formula; space group; theory; remark; net moment [μB/formula unit]
Mo2MgO4; Fd-3m; r²SCAN+U; -; 0.00
ZnNi4U; F-43m; r²SCAN+rVV10; -; 0.00
ZnNiAs2O7; P21/c; r²SCAN+U; -; 0.00
CoCeLi2O4; I-42m; r²SCAN+U; -; 0.00
Mn3W3B4; Amm2; r2SCAN; -; 0.00
CdSrI4; C2/m; r²SCAN+rVV10; -; 0.00
Heusler FeCo2Ge; Fm-3m; BLYP; -; 5.65
Sc2Er6As7; Fm-3m; r2SCAN; 4f moments left out; 0.00
ThRhBi; Pnma; r²SCAN+rVV10; -; 0.00
SnAl2O4; Ama2; r2SCAN; -; 0.00
BeSiB2As4; I-4; r²SCAN+rVV10; -; 0.00
MoNb6Ge3B8; P3m1; r2SCAN; -; 0.00
fct PtCo; -; v2-sregTM; -; 2.26
AlNdGe; I41md; r2SCAN; 4f moments left out; 0.00
Pb2Rh3S2; C2/m; r²SCAN+rVV10; -; 0.00
cubic antiperovskite GaNi3N; -; r2SCAN; -; 0.00
YFe3Rh2; P6/mmm; PBE; -; 0.00
HoGeSi; Cmcm; r2SCAN; 4f moments left out; 0.00
Si2O3; R32; r²SCAN+rVV10; -; 0.00
Cr2MoN3; Immm; PBEsol; another spin order may be lower; 4.59
CaNi3O5; P21/m; r2SCAN; -; 0.00
ZrFe4Si2; Cmmm; r2SCAN; -; 10.33
PtNi2F6; P42/mnm; r²SCAN+U; -; 0.00
AlS (aluminum monosulfide); R3m; r²SCAN+rVV10; -; 0.00
Al5Mn8V11; P4/mmm; r2SCAN; -; 12.37
Mn2CaO4 marokite; -; r²SCAN+D3; in its own antiferromagnetic order; 0.00
Al4ZnNi; I41/amd; r2SCAN; -; 0.00
Al4Co3; I4/mmm; HSE06; another spin order may be lower; 3.58
Co4YCa; F-43m; r2SCAN; -; 4.93
CrSCl (chromium sulfide chloride); Pmmn; LDA (VWN)+U; -; 3.0
PdRb3F5; Pnma; r²SCAN+rVV10; -; 0.00
V3CeCa3NaO13; P21; r²SCAN+U; -; 0.00